SOGGA run on hexagonal NbCo₃Ge₂ (P6₃/mmc) finished: conventional cell volume = 146.9 Å³, number of formula units Z = 2, volume per atom = 12.24 Å³